DFT results

Zr2Si3C5 [R3m] | DFT-PBE | cell volume V (hexagonal axes) 384.9 Å³ | number of formula units Z 3 | volume per atom 12.83 Å³
Fe3Sn [Fm-3m] | MACE-MPA-0 (machine-learned potential) | unit cell volume (Z = 4) 218.5 Å³